Task: estimate the r2SCAN meta-GGA result for Sc3S2 [R-3c].
Answer: light transmittance τv of a 10 nm layer 40 %, bandwidth of hyperbolic dispersion 0.00 eV and avg. Im ε_inter for λ from 800 to 2500 nm 24

Q: What does r2SCAN meta-GGA give for ZnAuO2 [R-3m]?
A: The light transmittance τv of a 10 nm layer is 85 %, the bandwidth of hyperbolic dispersion is 0.00 eV and the avg. Im ε_inter for λ from 800 to 2500 nm is 4.3.

Task: estimate the r2SCAN meta-GGA result for hcp Eu [P63/mmc].
Answer: light transmittance τv of a 10 nm layer 36 %, bandwidth of hyperbolic dispersion 0.00 eV and avg. Im ε_inter for λ from 800 to 2500 nm 22

Task: estimate the r2SCAN meta-GGA result for Li4MgCd3 [P-4m2].
Answer: light transmittance τv of a 10 nm layer 72 %, bandwidth of hyperbolic dispersion 0.00 eV and avg. Im ε_inter for λ from 800 to 2500 nm 18

Q: What does r2SCAN meta-GGA give for Sr2LaAu3 [Cmmm]?
A: The light transmittance τv of a 10 nm layer is 59 %, the bandwidth of hyperbolic dispersion is 0.00 eV and the avg. Im ε_inter for λ from 800 to 2500 nm is 25.

Task: estimate the r2SCAN meta-GGA result for Y3Mg3AgZn2 [P-62m].
Answer: light transmittance τv of a 10 nm layer 32 %, bandwidth of hyperbolic dispersion 0.00 eV and avg. Im ε_inter for λ from 800 to 2500 nm 32

Q: What does r²SCAN+rVV10 give for K4Y3ThS8 [R-3m]?
A: The light transmittance τv of a 10 nm layer is 95 %, the bandwidth of hyperbolic dispersion is 0.00 eV and the avg. Im ε_inter for λ from 800 to 2500 nm is 0.36.

Q: What does r2SCAN meta-GGA give for KCo2S2 [I4/mmm]?
A: The light transmittance τv of a 10 nm layer is 51 %, the bandwidth of hyperbolic dispersion is 0.34 eV and the avg. Im ε_inter for λ from 800 to 2500 nm is 3.5.

Q: What does r2SCAN meta-GGA give for BaSrCa2Zn [P4/mmm]?
A: The light transmittance τv of a 10 nm layer is 51 %, the bandwidth of hyperbolic dispersion is 0.00 eV and the avg. Im ε_inter for λ from 800 to 2500 nm is 28.

Task: estimate the r2SCAN meta-GGA result for Ra2AgO3 [Immm].
Answer: light transmittance τv of a 10 nm layer 79 %, bandwidth of hyperbolic dispersion 1.59 eV and avg. Im ε_inter for λ from 800 to 2500 nm 0.02

Q: What does r²SCAN+rVV10 give for MgPtTe2 [Immm]?
A: The light transmittance τv of a 10 nm layer is 23 %, the bandwidth of hyperbolic dispersion is 0.27 eV and the avg. Im ε_inter for λ from 800 to 2500 nm is 0.62.

Q: What does r2SCAN meta-GGA give for BaAu3 [R-3m]?
A: The light transmittance τv of a 10 nm layer is 46 %, the bandwidth of hyperbolic dispersion is 0.00 eV and the avg. Im ε_inter for λ from 800 to 2500 nm is 30.

Task: estimate the r2SCAN meta-GGA result for La4N3S [R-3m].
Answer: light transmittance τv of a 10 nm layer 80 %, bandwidth of hyperbolic dispersion 0.23 eV and avg. Im ε_inter for λ from 800 to 2500 nm 9.2